r2SCAN+U run on Mg3Ti9O20 (P1) finished: effective density of valence states at 300 K = 5.4e+20 per cm³, distance to the next valence band of its spin = 0.04 eV, distance to the valence top of the other spin = 0.32 eV
r2SCAN+rVV10 run on CuRe2O8·4H2O (P-1) finished: effective density of valence states at 300 K = 1e+21 per cm³, distance to the next valence band of its spin = 0.85 eV, distance to the valence top of the other spin = 0.58 eV
r2SCAN+U run on K2UBr4Cl2 (C2/m) finished: effective density of valence states at 300 K = 3.4e+20 per cm³, distance to the next valence band of its spin = 0.02 eV, distance to the valence top of the other spin = 0.92 eV
r2SCAN+rVV10 run on KTlPuCl6 (P-31c) finished: effective density of valence states at 300 K = 4.8e+20 per cm³, distance to the next valence band of its spin = 0.00 eV, distance to the valence top of the other spin = 0.06 eV
r2SCAN+U run on LiCd2CrF8 (Cmmm) finished: effective density of valence states at 300 K = 4.8e+20 per cm³, distance to the next valence band of its spin = 0.00 eV, distance to the valence top of the other spin = 1.58 eV
r2SCAN+rVV10 run on Ba(PF6)2 (P1) finished: effective density of valence states at 300 K = 4.3e+21 per cm³, distance to the next valence band = 0.01 eV
r2SCAN+rVV10 run on Ra2US4 (Pbam) finished: effective density of valence states at 300 K = 3e+20 per cm³, distance to the next valence band of its spin = 0.00 eV, distance to the valence top of the other spin = 1.58 eV
r²SCAN run on Ca5Cu2Ir2O12 (P1) finished: effective density of valence states at 300 K = 9.7e+19 per cm³, distance to the next valence band of its spin = 0.39 eV, distance to the valence top of the other spin = 0.05 eV
r²SCAN run on GaMo4Se8 (Imm2) finished: effective density of valence states at 300 K = 2.2e+20 per cm³, distance to the next valence band of its spin = 0.08 eV, distance to the valence top of the other spin = 0.14 eV
r2SCAN+U+rVV10 run on RbFeRuCl6 (C2) finished: effective density of valence states at 300 K = 5.5e+20 per cm³, distance to the next valence band of its spin = 0.00 eV, distance to the valence top of the other spin = 0.27 eV